hexagonal Y5Pb3 (space group P63/mcm, No. 193); r2SCAN meta-GGA; density: 7.52 g/cm³; energy above competing phases: -73 meV/atom; cohesive energy: 4.38 eV/atom; states at Fermi level: 0.50 per eV per atom
orthorhombic TaNiPd4Au4 (space group Amm2, No. 38); r2SCAN meta-GGA; density: 15.38 g/cm³; energy above competing phases: 29 meV/atom; states at Fermi level: 0.38 per eV per atom
rhombohedral MgZnFe4O8 (space group R3m, No. 160); r2SCAN+U; density: 4.92 g/cm³; energy above competing phases: 7 meV/atom
trigonal MnSi4Te2 (space group P-3m1, No. 164); r2SCAN+rVV10; density: 4.27 g/cm³; cohesive energy: 4.05 eV/atom; states at Fermi level: 0.173 per eV per atom
orthorhombic Sb3AsS6 (space group Pmc21, No. 26); r2SCAN+rVV10; density: 4.38 g/cm³; energy above competing phases: 20 meV/atom; cohesive energy: 3.25 eV/atom
Ti4VMoC3N3 (space group P63mc); r2SCAN meta-GGA; density: 6.00 g/cm³; energy above competing phases: 33 meV/atom; cohesive energy: 6.77 eV/atom; states at Fermi level: 0.30 per eV per atom
Ni2WO5 (space group P21/c); r2SCAN+U; density: 7.53 g/cm³; energy above competing phases: 84 meV/atom
Lu6O6SeS2 (space group P-31m); r2SCAN meta-GGA; density: 9.053 g/cm³; mean distance to the nearest neighbour: 2.338 Å; lattice constant a: 6.453 Å; lattice constant c: 6.555 Å; mean distance from the Lu site to its 4 nearest neighbours: 2.231 Å
Eu2Zn2P3 (space group C2/m); r2SCAN+rVV10; density: 6.14 g/cm³; energy above competing phases: -7 meV/atom; cohesive energy: 3.70 eV/atom; states at Fermi level: 0.14 per eV per atom
tetragonal Mn4Co4C (space group I4/mmm, No. 139); r2SCAN meta-GGA; density: 7.61 g/cm³; cohesive energy: 4.47 eV/atom; states at Fermi level: 0.317 per eV per atom
trigonal Co2TcO4(OH)3 (space group P-3, No. 147); r2SCAN+U+rVV10; density: 3.52 g/cm³; energy above competing phases: 19 meV/atom
monoclinic AgCo2GaF8 (space group C2/m, No. 12); r2SCAN+U; density: 4.92 g/cm³